DFT results

With r2SCAN meta-GGA, we obtain for Sr2NiPdAs4 in Amm2 (remark: metallic, and in good metals electrons carry most of the heat) a bulk over shear modulus of 2.38, a longitudinal sound speed of 4.37 km/s, a transverse sound speed of 2.27 km/s, a mean sound speed of 2.54 km/s, a Debye temperature of 274 K and a minimum lattice thermal conductivity of 0.65 W/(m K).